Formula & Symmetry & Functional & Density of electronic states g(E) within roughly 0.2 eV on either side of the Fermi level [states/eV per atom] & ⟨v$_F$⟩ [10⁵ m/s] \\
\hline
InNb$_2$ & I4/mmm & OFR2 & 0.817 & 3.430 \\